Simulation summary

We ran PET-OMat-S (machine-learned potential) on Fe₂Rh₆B [Fm-3m] and found that its conventional cell volume is 474.1 Å³ and its number of formula units Z is 4.

When KNbO₃ [R-3] is calculated with PBEsol, the unit cell volume (hexagonal axes, Z = 6) is 450.3 Å³.

When Zr5Ga2Sb [I4/mcm] is calculated with r²SCAN, the unit cell volume (32 atoms) is 667.2 Å³.

We ran HSE06 on Rb₃YBr₆ [R-3] and found that its volume of the unit cell (hexagonal axes) is 1268 Å³ and its number of formula units Z is 3.

When Zr₅Co [Cm] is calculated with r²SCAN, the unit cell volume (Z = 2) is 253.3 Å³.

We ran MACE-MPA-0 (machine-learned potential) on Cs₂CuInBr₆ [I4/mmm] and found that its unit cell volume (Z = 2) is 707.7 Å³.

When Hg₃Fe₄O₆F₆ [I-42m] is calculated with PBE+U, the cell volume V (38 atoms) is 744.0 Å³.

We ran HSE06 on K₁₀Zn₄Ge₄S₁₇ [I-4m2] and found that its volume of the conventional unit cell is 3807 Å³, its number of formula units Z is 4 and its volume per atom is 27.19 Å³.

When NH4NaPO3F·H2O [Pc] is calculated with r2SCAN+rVV10, the unit cell volume is 258.2 Å³ and the number of atoms in the cell is 28.

We ran r²SCAN on LiCoCuSi [F-43m] and found that its unit cell volume (Z = 4) is 175.5 Å³.

When VMoNbO₆ [Cm] is calculated with PET-OMat-S (machine-learned potential), the unit cell volume is 225.1 Å³, the number of atoms in the cell is 18 and the volume per atom is 12.50 Å³.

When Pb₂HgSe₂Te [P-3m1] is calculated with r2SCAN-L, the unit-cell volume is 176.9 Å³ and the number of formula units Z is 1.

When PF₅ [P6₃/mmc] is calculated with LDA, the unit cell volume (12 atoms) is 139.7 Å³.

We ran r²SCAN on YTe2 [C2/m] and found that its volume of the unit cell (12 atoms) is 424.8 Å³.

When AgZrF₆ [I4/m] is calculated with HSE06, the conventional cell volume (16 atoms) is 300.5 Å³.

When A15 V₃Pb is calculated with r²SCAN, the volume of the unit cell (8 atoms) is 124.7 Å³ and the volume per atom is 15.59 Å³.